Computed values

Q: What does r2SCAN, from the elastic constants give for PbMg7Sc16O32 [P-43m]?
A: The compressional wave speed in the polycrystal is 7.98 km/s, the polycrystalline transverse sound velocity is 4.28 km/s and the Debye temperature θ$_D$ calculated from elastic constants is 616 K.

Q: What does r2SCAN, from the elastic constants give for Sm$_2$SiO$_4$Se [Pbcm]?
A: The compressional wave speed in the polycrystal is 5.50 km/s, the polycrystalline transverse sound velocity is 3.09 km/s and the Debye temperature θ$_D$ calculated from elastic constants is 416 K.